First-principles data

DFT-r2SCAN predicts that B2 WMo has an electron phonon coupling lambda of 0.34, a three lowest branches share of lambda of 41 %, a superconducting temperature of 0.00 K, a superconducting temperature anisotropic of 0.17 K, a Sommerfeld coefficient with phonon enhancement of 3.2 mJ/(K² mol of formula units) and a states of both spins at Fermi level of 0.51 per eV per atom.
r²SCAN, quasi-harmonic to first order gives chalcopyrite copper indium ditelluride a mean linear thermal expansion at 300 K by r2SCAN of 9.9 10⁻⁶/K, a mean linear thermal expansion from 300 to 1000 K by r2SCAN of 10.3 10⁻⁶/K, a mean Grüneisen parameter at 300 K by r2SCAN of 1.09 and a thermal pressure coefficient at 300 K by r2SCAN of 1.44 MPa/K. Measurements on CuInTe2 (I-42d) find a linear thermal expansion coefficient of 7.1 10⁻⁶/K (chalcopyrite, 300 K).
DFT-r2SCAN gives the (2-1-13) CaAgI3 surface (R-3) a surface energy of 0.12 J/m2.
r²SCAN+rVV10 and r²SCAN predicts that ZrOTe (P4/nmm) has a strongest infrared line of 367 cm-1, a strongest infrared line's intensity of 1396 km/mol, a total infrared intensity of 2484 km/mol and a highest polar longitudinal frequency of 605 cm-1.
r²SCAN shifted to the HSE06 gap predicts that LiCa2MnH6 (Fm-3m) has a refractive index at long wavelengths of 2.12, an electronic permittivity of 4.49, a refractive index at 589 nm of 2.19, a Abbe number of 21, an onset of direct absorption at 1 per μm of 3.84 eV and a calculated onset above band gap of 0.27 eV.
DFT-r2SCAN gives Na3AsS3 (trisodium trithioarsenite) (P213) an energy of formation of -1.02 eV/atom.
DFT-r2SCAN gives Ca2RuSnN (P4/mmm) an elastic constant (C11) of 131 GPa, an elastic constant (C12) of 5.9 GPa, an elastic constant (C13) of 55.2 GPa, an elastic constant (C33) of 276 GPa and an elastic constant (C44) of 55.5 GPa.
HSE06 with spin–orbit coupling predicts that electron transport in LiGaMo2O8 (P-1) (remark: The electrons are so heavy that they may hop rather than move in bands, which the calculation assumes) has a Seebeck coefficient at 600 K (doping 1e+18 per cm³) of -783 μV/K, a Seebeck coefficient at 600 K (doping 1e+19 per cm³) of -584 μV/K, a Seebeck coefficient at 600 K (doping 1e+20 per cm³) of -386 μV/K and a Seebeck coefficient at 600 K (doping 1e+21 per cm³) of -183 μV/K.
r²SCAN+U gives NiPdTeO6 (P42nm) a sizes of spin moments (with spin-orbit coupling, Ni) of 1.65 μB.
DFT-r2SCAN gives Rh3IrB3 (R-3) an interband ε2 (3 eV) of 14 and an interband ε2 (5 eV) of 9.8.
r²SCAN+U predicts that Na5Fe3Sb2O10 (P1) has an energy of formation of -1.72 eV/atom.
DFT-r2SCAN predicts that PrPdSn (Pnma) has a shear modulus of 36.2 GPa, a Young's modulus of 95.5 GPa, a Poisson ratio of 0.32, a density of 8.48 g/cm³, a hydrostatic bulk modulus of 87.2 GPa and a universal anisotropy index of 0.25.
DFT-r2SCAN gives crystalline WAlN2 on amorphous ZrO2 with 2 O/nm² between them (remark: a learned potential made the glass) a work function of the parted electrode of 4.799 eV and a unrelaxed work of separation of 4.652 J/m².
r²SCAN+rVV10 with HSE06 band edges gives F-43m CdS(110) on F-43m CdSe(110), fit 2 (remark: this method missed its lab check) a valence offset (film less substrate) of -0.54 eV and a conduction offset (film less substrate) of 0.18 eV.
DFT-r2SCAN predicts that RuCo2NiAl2 (P3m1) (at 7.5 GPa) has a lattice constant a of 4.014 Å, a lattice constant c of 4.920 Å, a density of 8.021 g/cm³, a mean distance to the nearest neighbour of 2.422 Å, a shortest distance from Al to its first shell of neighbours of 2.443 Å and a longest distance from Al to its first shell of neighbours of 2.809 Å.
HSE06 with spin–orbit coupling gives holes in Ba4B2ON4 (Cmce) a Seebeck coefficient at 900 K (doping 1e+18 per cm³) of 765 μV/K, a Seebeck coefficient at 900 K (doping 1e+19 per cm³) of 567 μV/K, a Seebeck coefficient at 900 K (doping 1e+20 per cm³) of 369 μV/K and a Seebeck coefficient at 900 K (doping 1e+21 per cm³) of 177 μV/K.
DFT-r2SCAN predicts that Hf5Si3 on Si(110), with segregated Ti has an interface energy of 0.37 J/m².
DFT-r2SCAN predicts that Sr4NF5 (Immm) has a strongest infrared line of 199 cm-1, a strongest infrared line's intensity of 620 km/mol, a total infrared intensity of 3578 km/mol and a highest polar longitudinal frequency of 473 cm-1.
DFT-r2SCAN gives a single calcium impurity atom in Mn2CoSn (Imm2) (remark: it replaces Co; with a chemical potential of -0.48 eV for the replaced atom) a heat of solution from its element of 0.76 eV.
a photodiode's simulation (drift-diffusion, with HSE06's gap and AMSET on r²SCAN's bands) predicts that Bi3SbS6 (P21/m) (wavelength: 355, thickness: 2000, diameter: 50, bias: 3, gap: HSE06, bands: semilocal) has a photodiode bandwidth of 1.08 GHz, a quantum efficiency at 355 nm of 100 %, a bandwidth-efficiency product of 1.08 GHz and a saturation current density of 237.8 A/cm².
DFT-r2SCAN predicts that AuCu (I41/amd) has a lattice constant a of 3.799 Å, a lattice constant c of 8.116 Å, a density of 14.77 g/cm³, a mean distance to the nearest neighbour of 2.686 Å and a shortest distance from Au to another atom of 2.686 Å. Experimentally, AuCu (tetra-auricupride, P4/mmm) has a density of 15.03 g/cm³.
PET-OMat-S (machine-learned potential) predicts that ordered Al0.25Ga0.75Sb (P-43m) has a mean lattice thermal conductivity at 300 K of 26.68 W/(m K) and a mean lattice thermal conductivity at 300 K with a single isotope of each element of 27.19 W/(m K).
r²SCAN+U gives KLiTiF5 (P4/nmm) an energy of formation of -3.37 eV/atom.
DFT-r2SCAN predicts that Lu2S3 (lutetium sesquisulfide) (R-3c) (at 300 K) has a lattice thermal conductivity within one 100 nm grain (a) of 2.9 W/(m K), a lattice thermal conductivity within one 100 nm grain (b) of 2.9 W/(m K) and a lattice thermal conductivity within one 100 nm grain (c) of 3.6 W/(m K).
DFT-r2SCAN gives MgTiIrGa (F-43m) a wavelength (dip in reflectance) of 520 nm and a reflectance (dip in reflectance) of 42 %.
r²SCAN+rVV10 predicts that amorphous Ge11Te49Se40 (remark: a learned potential made the glass) has a density of 5.016 g/cm³, a Young's modulus of 16.8 GPa, a mean coordination of 2.35, a mean bond length of 2.586 Å and a formation energy of 0.00915 eV/atom.
r²SCAN+rVV10 gives ZrPoS (P3m1) a field gradient Vzz (Zr) of -0.33 ×10²¹ V/m², a field gradient's asymmetry (Zr) of 0.00, a quadrupole coupling size (Zr) of 1.39 MHz, a highest NQR line (Zr) of 0.418 MHz, a field gradient Vzz (Po) of -24.3 ×10²¹ V/m² and a field gradient's asymmetry (Po) of 0.00.
DFT-PBEsol gives SrMg2Cd6 (Immm) an energy of formation of -0.15 eV/atom.
mBEEF predicts that TaTi3C2N2 (I4/mmm) has a volume of 10.0 Å³/atom.
DFT-r2SCAN gives ThCr2Si2-type PrCo2Si2 (remark: 4f levels left out) a calculated band gap of 0.00 eV.
r²SCAN+rVV10 and r²SCAN predicts that TlNbOBr4 (C2) has a largest shear thickness coupling k2 of 3.9 %, a largest clamped film e31f of 0.26 C/m² and a largest harvesting figure of 1.0 GPa.
DFT-r2SCAN gives a V_In^{×} center in ordered In0.25Ga0.75As0.5Sb0.5 (C2) (32-atom cell, from the pure elements) a defect formation energy of 2.88 eV.